First-principles data

| formula | symmetry | case | method | remark | result |
|---|---|---|---|---|---|
| trigonal ordered In₀.₂₅Sc₀.₂₅Al₀.₅N | P3m1 | - | DFT-PBEsol | - | atomic volume 12.6 Å3/atom |
| InAl2As3 | Cc | (010) surface, 12.3 Å film | DFT (r2SCAN) | - | E_surf 0.72 J m-2 |
| BaNb₄O₆ (100) grown on AgCuS (010) | - | - | r²SCAN+rVV10 | this method failed a lab check: work of separation | work of separation W_sep 1.78 J m-2 |
| monoclinic MgSi₅ | P2₁/m | - | DFT (r2SCAN) | - | D_calc 2.29 g/cc; signed distance to the hull of all other phases (positive above) 74 meV per atom; crystal binding energy relative to isolated atoms 4.15 eV atom⁻¹; DOS(E_F) 0.12 per eV per atom |
| CdC2H3PO3·H2O | Pmn21 | - | r²SCAN+rVV10 | - | effective mass of holes in the a direction 2.2 m_e; hole effective mass along the c axis 2.2 m_e; effective mass of holes in the b direction 24 m_e |
| tetragonal MgNiRh₂B | P4/mmm | - | DFT (r2SCAN) | - | unscreened Drude plasma energy 3.46 eV; lowest bulk plasmon energy 16.15 eV; plasmonic quality factor −ε_1/ε_2 at 633 nm 0.05; total solar absorptance of an opaque surface 41 %; visible transmittance T_vis at a film thickness of 10 nm 18 %; width of the energy range where the principal components of Re ε differ in sign 0.00 eV |
| hexagonal HfZr₂Zn₆ | P6/mmm | - | DFT (r2SCAN) | - | number of 5d electrons per hafnium atom in filled states 3.7; normalized first moment of the occupied Hf 5d projected density of states about E_F -1.92 eV; number of 4d electrons per zirconium atom in filled states 3.6; normalized first moment of the occupied Zr 4d projected density of states about E_F -1.68 eV; number of 3d electrons per zinc atom in filled states 9.9; normalized first moment of the occupied Zn 3d projected density of states about E_F -7.22 eV |
| orthorhombic Ba₃ScBi₃(100) surface | Cmce | - | r²SCAN+rVV10 | - | E_surf 0.42 J m-2 |